AgBa2Sb (No. 160) by r2SCAN => unit cell volume (hexagonal axes, Z = 3) 533.5 Å³
Al6Ni12Sb (No. 148) by r2SCAN => unit cell volume (hexagonal axes, Z = 3) 668.6 Å³
TiRhZnAl (F-43m) by r²SCANh => unit cell volume 226.4 Å³, number of formula units Z 4
MoSn4Ti (No. 140) by r2SCAN => unit cell volume 519.8 Å³, number of formula units Z 4
HfRuSn (No. 216) by optB88-vdW => unit cell volume (Z = 4) 254.5 Å³, volume per atom 21.21 Å³
AgF3Zn (No. 63) by r2SCAN => unit cell volume 264.8 Å³, number of formula units Z 4, volume per atom 13.24 Å³
AlB2N2P (No. 156) by LAK => unit cell volume 58.11 Å³, number of formula units Z 1, volume per atom 9.684 Å³
LiNb3Br4 (P-1) by r2SCAN => unit cell volume 376.8 Å³, number of formula units Z 2
Cu (Fm-3m) by LDA => unit cell volume (4 atoms) 43.85 Å³, volume per atom 10.96 Å³
KMgP (No. 129) by r²SCAN+rVV10 => unit cell volume (Z = 2) 147.5 Å³
AsGaIn2P2 (No. 44) by r2SCAN => unit cell volume 296.0 Å³, number of formula units Z 2
Bi2S3 (No. 167) by PBEsol => unit cell volume (hexagonal axes, Z = 6) 815.3 Å³
AgBi2In (No. 71) by PET-OMAD-S (machine-learned potential) => unit cell volume 214.9 Å³, number of atoms in the cell 8
AlB3N4 (No. 44) by PBE+D3(BJ) => unit cell volume (Z = 2) 158.1 Å³, volume per atom 9.880 Å³
BrCaMgSb (No. 186) by r²SCAN+rVV10 => unit cell volume (Z = 2) 247.5 Å³, volume per atom 30.94 Å³
As3Ga4InN2 (No. 160) by r2SCAN => unit cell volume (hexagonal axes) 567.9 Å³, number of formula units Z 3